SnPbTe₂ (space group P-3m1, No. 164), m/n superlattice, m = 1, n = 1 by GGA-PBEsol -> D(E) averaged from about 0.4 eV below to about 0.4 eV above EF 0.175 states/eV per atom
Ti₂Mo₂SSe₇ (space group P3m1, No. 156) by LDA -> D(E) averaged from about 0.4 eV below to about 0.4 eV above EF 0.305 states/eV per atom
NbSeS (space group R3m, No. 160), m/n superlattice, m = 1, n = 1 by LDA -> D(E) averaged from about 0.4 eV below to about 0.4 eV above EF 0.710 states/eV per atom
Fe₇Co (space group R-3m, No. 166), point defect V_Fe⁰ (site 4 of 4), 32-atom simulation cell by GAM -> D(E) averaged from about 0.4 eV below to about 0.4 eV above EF 0.732 states/eV per atom, spin polarization ratio near the Fermi energy -65.33 %, net spin magnetization integrated over the cell 80.47 μB, highest spin magnetic moment among all atomic sites 2.865 μB
Pd₇SiAl₈ (space group I4/mmm, No. 139), close dopant pair by r2SCAN+SOC -> D(E) averaged from about 0.4 eV below to about 0.4 eV above EF 0.257 states/eV per atom
Y₃PtPd₂In₃ (space group P31m, No. 157), point defect V_Pd⁰, 27-atom simulation cell by r2SCAN+SOC -> D(E) averaged from about 0.4 eV below to about 0.4 eV above EF 0.635 states/eV per atom
La₄SnSbSe₂ (space group P2/m, No. 10), point defect V_Sn⁰, 32-atom simulation cell by r²SCAN -> D(E) averaged from about 0.4 eV below to about 0.4 eV above EF 0.459 states/eV per atom
La₆AlBi (space group P4/mmm, No. 123), point defect Sn_Al, 1 of 4 replaced by HSE -> D(E) averaged from about 0.4 eV below to about 0.4 eV above EF 1.014 states/eV per atom